DFT results

Formula  Space group  Method  Result
InAlO₃  R3̄  DFT-LDA  unit cell volume (hexagonal axes, 30 atoms) 305.7 Å³
LuNi₄B  P6/mmm  r2SCAN meta-GGA  cell volume 141.8 Å³; number of atoms in the cell 12; volume per atom 11.82 Å³
hafnium zirconate (HfZrO₄)  I4₁/a  MS2  volume of the conventional unit cell (24 atoms) 265.6 Å³
Sr2HfTiO6  P4/mmm  r2SCAN+D3(BJ)-ATM  conventional cell volume 129.2 Å³; number of atoms in the cell 10
HgSnAs2  I-42d  HISS  unit-cell volume (16 atoms) 445.4 Å³; volume per atom 27.84 Å³
SrZnSb₂  Pnma  r2SCAN+rVV10  unit cell volume (16 atoms) 441.6 Å³
TiNbMoAl  P4mm  BLYP  volume of the conventional unit cell 68.41 Å³; number of formula units Z 1
InAlN₂  P3m1  DFT (PBEsol)  conventional cell volume (4 atoms) 51.61 Å³
C₂H₆N₁₀S₂  P1̄  rVV10  volume of the unit cell (Z = 1) 212.5 Å³; volume per atom 10.62 Å³
Ca16SnGe15O48  P-1  r2SCANh  unit-cell volume 830.4 Å³; number of formula units Z 1
Ni₄SiGe  P6̄m2  DFT (PBEsol)  volume of the conventional unit cell 66.21 Å³; number of formula units Z 1
SrCa2LaNi8  R3m  r2SCAN meta-GGA  unit cell volume (hexagonal axes) 565.6 Å³; number of atoms in the cell 36